DFT results

Calculations on LiInTeSe in Cc with r2SCAN+rVV10 yield a formation energy relative to the convex hull of 7 meV/atom, a crystal binding energy relative to isolated atoms of 3.25 eV per atom, a D_calc of 4.68 g/cm3 and an energy of formation including the spin-orbit interaction of -0.877 eV per atom.